Simulation summary

crystal & space group & method & ρ$_{ph}$(77 K) from Ziman's resistivity formula [μΩ-cm] \\
\hline
intermetallic TaPd & P4/nmm, #129 & the Boltzmann equation for a metal (r2SCAN, scaled by Ziman's formula, with PBEsol's spin-orbit correction) & 2.65 \\